Calculated properties

At the r2SCAN level, orthorhombic CdHg₂STe₂ [Imm2] shows a cell volume V of 383.5 Å³, a number of atoms in the cell of 12 and a volume per atom of 31.96 Å³. At the r2SCAN level, hexagonal TmPt [P6₃/mmc] shows a volume of the unit cell of 89.32 Å³ and a number of formula units Z of 2. According to r2SCAN, NiIrP6 [Pmmn] has a conventional cell volume (Z = 4) of 499.8 Å³ and a volume per atom of 15.62 Å³. At the r2SCAN level, BaMgIn3 [I4mm] shows a cell volume V (10 atoms) of 296.6 Å³. At the r2SCAN+rVV10 level, cubic Gd₄IrTe₃ [I4̄3m] shows a cell volume V (Z = 8) of 1859 Å³ and a volume per atom of 29.04 Å³. According to r2SCAN, Mn4VN5 [I4/m] has a unit cell volume (20 atoms) of 183.8 Å³. At the r2SCAN level, orthorhombic Ti₂Ni₂Ga [Immm] shows a unit cell volume of 138.2 Å³ and a number of atoms in the cell of 10. According to r2SCAN, tetragonal Mg₅PdPb [P4/mmm] has a unit cell volume of 151.4 Å³ and a number of formula units Z of 1. According to PBEsol, monoclinic GeSi₂ [C2/m] has a unit cell volume (12 atoms) of 250.3 Å³ and a volume per atom of 20.85 Å³. According to MACE-MPA-0 (machine-learned potential), hexagonal SrOs₂O₆ [P6₃/mcm] has a volume of the conventional unit cell of 267.3 Å³ and a number of atoms in the cell of 18. At the PET-OMat-S (machine-learned potential) level, SnGeO4 [Pmn21] shows a cell volume V (12 atoms) of 134.0 Å³. At the PBE level, orthorhombic Mg₂Zn₃O₅ [Imm2] shows a unit cell volume of 247.6 Å³, a number of formula units Z of 2 and a volume per atom of 12.38 Å³. According to r2SCAN, hexagonal CsMgBr₃ [P6₃/mmc] has a unit cell volume of 331.6 Å³, a number of atoms in the cell of 10 and a volume per atom of 33.16 Å³. According to LAK, ferroelectric orthorhombic ZrO₂ has a conventional cell volume of 141.0 Å³, a number of formula units Z of 4 and a volume per atom of 11.75 Å³. At the r2SCAN level, orthorhombic SrTi₂O₅ [Pmmn] shows a unit cell volume (Z = 2) of 219.2 Å³. At the PBEsol level, Cu shows a cell volume (4 atoms) of 45.43 Å³. According to r2SCAN, rhombohedral Hg₂Be₃S₃Te₂ [R3m] has a cell volume (hexagonal axes, 30 atoms) of 658.8 Å³. According to r2SCAN+rVV10, rhombohedral AgRuS₃ [R3̄c] has a cell volume V (hexagonal axes, 60 atoms) of 1037 Å³. According to MACE-MPA-0 (machine-learned potential), jadeite (NaAlSi₂O₆) [C2/c] has a unit cell volume of 419.4 Å³ and a number of atoms in the cell of 40. According to r2SCAN, CuAgAl [C2/m] has a unit cell volume of 173.8 Å³ and a number of atoms in the cell of 12. At the PET-OMat-S+D3(BJ) (machine-learned potential) level, rhombohedral K₂HfI₆ [R3̄] shows a conventional cell volume (hexagonal axes) of 1092 Å³ and a number of atoms in the cell of 27. According to LDA, rhombohedral Al₃GaSbAs₃ [R3m] has a volume of the conventional unit cell (hexagonal axes) of 570.0 Å³ and a number of atoms in the cell of 24. According to PBEsol, Be2CdZnTe3Se [Cm] has a unit cell volume of 394.8 Å³ and a number of formula units Z of 2. At the LDA level, MnReS4 [P-1] shows a unit cell volume of 195.1 Å³ and a number of formula units Z of 2.